Formula & Symmetry & System & Theory & Result \\
\hline
lead hexafluorozirconate & No. 67 & (001)-oriented surface, top layer Pb, then 4 F, from the bulk band edges & DFT (r2SCAN) & surface ionization energy 6.29 eV \\
Al$_7$BN$_8$ & No. 8 & (001)-oriented surface, top layer AlBN$_2$, then Al$_2$N$_2$, from the bulk band edges & hybrid DFT (HSE06) & surface ionization energy 6.99 eV \\
RuIn3 & P42/mnm & (111) surface, ending in 2 In over Ru, from the bulk band edges & DFT (r2SCAN) & surface ionization energy 4.30 eV \\
CsSnSbBr$_6$ & No. 149 & (11$\bar{2}$0)-oriented surface, 11.2 Å film & vdW-DF-cx & surface ionization energy 6.36 eV \\
HoSF & P4/nmm & (100) surface, 3.7 Å film & EV93 & surface ionization energy 5.94 eV \\
BaGa2Sb2 & Pnma & (100) surface, ending in Sb over Ga, from the bulk band edges & r2SCAN+rVV10 & surface ionization energy 4.61 eV \\
Li$_2$Ba$_2$ZrS$_5$ & No. 12 & (010)-oriented surface, 4.0 Å film & DFT (PBEsol) & surface ionization energy 5.34 eV \\
Zn$_4$GeS$_6$ & No. 122 & (110)-oriented surface & DFT (r2SCAN) & surface ionization energy 6.42 eV \\
Tl2LuSc5Te10 & C2/m & (100) surface & DFT (r2SCAN) & surface ionization energy 5.10 eV \\
Sr2CoTeO6 & P21/c & (011) surface, ending in half a plane of Co over O, from the bulk band edges & r2SCAN+U & surface ionization energy 4.80 eV \\
Sr$_2$AgAuO$_4$ & No. 12 & (201)-oriented surface, top layer O, then Sr$_2$AgAuO$_2$, from the bulk band edges & hybrid DFT (HSE06) & surface ionization energy 4.87 eV \\
hexagonal barium aluminate & No. 173 & (0001)-oriented surface, top layer 4 Al, then 3 O, from the bulk band edges & DFT (r2SCAN) & surface ionization energy 6.63 eV \\
ordered CdSn$_{0.5}$Ge$_{0.5}$P$_2$ & No. 82 & (110)-oriented surface, top layer P, then CdSn, from the bulk band edges & DFT (r2SCAN) & surface ionization energy 5.30 eV \\
magnesium sulfide & No. 160 & (01$\bar{1}$2)-oriented surface, top layer half a plane of S, then Mg, S and Mg, from the bulk band edges & DFT (r2SCAN) & surface ionization energy 6.74 eV \\
AgPtAsS$_2$ & No. 36 & (001)-oriented surface, top layer As, then AgPt, from the bulk band edges & hybrid DFT (HSE06) & surface ionization energy 5.27 eV \\
ordered GaAs$_{0.875}$P$_{0.125}$ & No. 216 & (110)-oriented surface, top layer Ga$_4$As$_3$P, then Ga$_4$As$_4$, from the bulk band edges & hybrid DFT (HSE06) & surface ionization energy 5.33 eV \\
zinc metatitanate & No. 2 & (001)-oriented surface, 10.0 Å film & DFT (PBEsol) & surface ionization energy 7.42 eV \\
SrZnAsF & - & (100) thin film, about 8 Å thick, with Bi for the outermost As & hybrid DFT (HSE06) & ionization potential 3.07 eV \\
KGd(CO$_3$)$_2$ & No. 15 & (001)-oriented surface & DFT (r2SCAN) & surface ionization energy 6.62 eV \\
NiSi64 & P-43m & (100) surface, ending in NiSi8 over 8 Si, from the bulk band edges & DFT (r2SCAN) & surface ionization energy 4.92 eV \\
Tl$_2$HfSe$_3$ & No. 11 & (001)-oriented surface, top layer half a plane of Tl, then Se, from the bulk band edges & hybrid DFT (HSE06) & surface ionization energy 4.01 eV \\
Co2Sn3Te3 & R-3 & (10-11) surface, ending in half a plane of Sn2Te2 over SnTe2, from the bulk band edges & DFT (r2SCAN) & surface ionization energy 4.90 eV \\
C$_{12}$H$_{36}$AgBiI$_{12}$N$_4$ & No. 2 & (001)-oriented surface, top layer I, then I and H, from the bulk band edges & hybrid DFT (HSE06) & surface ionization energy 6.16 eV \\
SrBiTaO6 & P-31c & (0001) surface, ending in half a plane of Sr over 3 O, from the bulk band edges & DFT (r2SCAN) & surface ionization energy 5.68 eV \\